GeSi4C4Sn (Imm2) / MACE-MPA-0 (machine-learned potential) / conventional cell volume: 267.6 Å³ / number of atoms in the cell: 20 / volume per atom: 13.38 Å³
Mo3Cd (Pm-3n) / LDA / unit-cell volume (Z = 2): 124.3 Å³
Sr4Ca3 (Immm) / r²SCAN / unit-cell volume (14 atoms): 700.3 Å³ / volume per atom: 50.02 Å³
La2PdSn4 (Amm2) / r²SCAN / unit-cell volume (Z = 2): 384.2 Å³ / volume per atom: 27.44 Å³
MgRh2Cd (Fm-3m) / PBEsol / unit cell volume: 245.9 Å³ / number of formula units Z: 4
TiPd2 (Immm) / r²SCAN / unit cell volume: 91.08 Å³ / number of atoms in the cell: 6 / volume per atom: 15.18 Å³
Mg8Cu2AlZn (P422) / LDA / volume of the conventional unit cell (12 atoms): 222.3 Å³ / volume per atom: 18.53 Å³
Nb8AsP7 (Cmm2) / r²SCAN / volume of the unit cell: 517.2 Å³ / number of formula units Z: 2 / volume per atom: 16.16 Å³
MoTc3 (Pm-3m) / r²SCAN / cell volume V (Z = 1): 58.56 Å³
Pd4TeSe7 (P3m1) / PBEsol / conventional cell volume: 237.4 Å³ / number of atoms in the cell: 12 / volume per atom: 19.79 Å³
Hf3AlO (Pm-3m) / PBE / unit cell volume: 86.05 Å³ / number of atoms in the cell: 5 / volume per atom: 17.21 Å³
In2Al2PSb2As (C2) / PET-OMAD-S (machine-learned potential) / volume of the unit cell (16 atoms): 440.7 Å³ / volume per atom: 27.54 Å³
wurtzite GaN / PET-MAD-S 1.6+D3(BJ) (machine-learned potential) / unit cell volume (4 atoms): 45.07 Å³
YVSe2Te2 (P-6m2) / PBE+D3(BJ) (remark: not the ground state) / unit cell volume: 151.9 Å³ / number of formula units Z: 1
Ti3GeTe8 (P2) / r²SCAN / unit-cell volume: 338.2 Å³ / number of atoms in the cell: 12
K2SnTe3 (Cmce) / PBE / unit cell volume (Z = 8): 1812 Å³ / volume per atom: 37.76 Å³